Simulation summary

## MoZrN2 (No. 194)
MACE-MPA-0 (machine-learned potential) results
unit-cell volume: 89.13 Å³
number of formula units Z: 2

## MoReS2Se2 (No. 187)
PBE+D3(BJ) results
unit-cell volume (6 atoms): 107.6 Å³
volume per atom: 17.93 Å³

## Bi3S4 (No. 166)
r2SCAN+D4 results
unit-cell volume (hexagonal axes): 554.0 Å³
number of formula units Z: 3

## CsCoScSe3 (No. 63)
r2SCAN+rVV10 results
unit-cell volume: 647.5 Å³
number of atoms in the cell: 24

## (POCl3)(Cl2) (No. 8)
r2SCAN+D4 results
unit-cell volume (Z = 2): 392.4 Å³

## NaBiO2 (No. 12)
MACE-MPA-0 (machine-learned potential) results
unit-cell volume (Z = 4): 286.9 Å³

## zinc-blende niobium nitride (No. 216)
DFT (r2SCAN) results
unit-cell volume (8 atoms): 107.2 Å³
volume per atom: 13.39 Å³

## Ni5Ge3 (C2/c)
PW91 results
unit-cell volume: 406.2 Å³
number of formula units Z: 4

## CaLaPd (No. 63)
DFT-PBEsol results
unit-cell volume: 362.6 Å³
number of formula units Z: 4

## HfRu3AlN3 (No. 187)
optB88-vdW results
unit-cell volume (Z = 2): 193.7 Å³

## Cd6S3Se2Te (No. 8)
DFT (LDA) results
unit-cell volume: 636.6 Å³
number of atoms in the cell: 24

## BeCr12GeO21 (No. 2)
r2SCAN+U results
unit-cell volume: 674.8 Å³
number of atoms in the cell: 70

## Al4TeSe3At4 (No. 1)
rVV10 results
unit-cell volume: 417.8 Å³
number of formula units Z: 1
volume per atom: 34.82 Å³

## KBrF (No. 139)
r2SCAN+D3(BJ)-ATM results
unit-cell volume: 280.5 Å³
number of formula units Z: 4

## In2Al2As3Sb (R3m)
GFN1-xTB (tight binding) results
unit-cell volume (hexagonal axes): 603.7 Å³
number of formula units Z: 3

## CoNi2Cu2 (Imm2)
DFT (r2SCAN) results
unit-cell volume: 109.4 Å³
number of formula units Z: 2
volume per atom: 10.94 Å³

## diamond-cubic Ge (Fd-3m)
DFT (r2SCAN) results
unit-cell volume: 183.2 Å³
number of atoms in the cell: 8

## fcc palladium
revPBE results
unit-cell volume: 62.59 Å³
number of atoms in the cell: 4
volume per atom: 15.65 Å³

## Pt3SSe5 (R3)
r2SCAN+D3(BJ) results
unit-cell volume (hexagonal axes): 559.1 Å³
number of atoms in the cell: 27

## LiAgAl2Se4 (I-4)
r2SCANh results
unit-cell volume: 380.0 Å³
number of atoms in the cell: 16

## LuSbBr6 (C2)
rVV10 results
unit-cell volume: 538.1 Å³
number of formula units Z: 2
volume per atom: 33.63 Å³

## PdBi2 (I4/mmm)
r2SCAN+rVV10 results
unit-cell volume: 147.7 Å³
number of formula units Z: 2
volume per atom: 24.61 Å³

## PdGeS3 (No. 12)
optB88-vdW results
unit-cell volume (Z = 4): 435.8 Å³

## Pb3SnS4 (No. 15)
DFT-PBEsol results
unit-cell volume (Z = 4): 804.4 Å³

## NbVO5 (No. 62)
hybrid DFT (HSE06) results
unit-cell volume (Z = 4): 456.2 Å³

## C2H6Ca (No. 14)
rVV10 results
unit-cell volume (Z = 4): 331.6 Å³

## La2Pt (No. 36)
DFT (r2SCAN) results
unit-cell volume: 361.8 Å³
number of atoms in the cell: 12

## SrAgCu2F8 (No. 82)
DFT (r2SCAN) results
unit-cell volume: 310.1 Å³
number of formula units Z: 2

## SrTaNO2 (No. 99)
WC results
unit-cell volume (5 atoms): 66.62 Å³
volume per atom: 13.32 Å³

## Al3B5P8 (No. 156)
PBE+D3(BJ) results
unit-cell volume: 226.0 Å³
number of formula units Z: 1
volume per atom: 14.13 Å³

## NaNbTe2 (No. 187)
DFT (r2SCAN) results
unit-cell volume (4 atoms): 102.8 Å³

## La2ZnSn (No. 11)
DFT (r2SCAN) results
unit-cell volume: 242.6 Å³
number of atoms in the cell: 8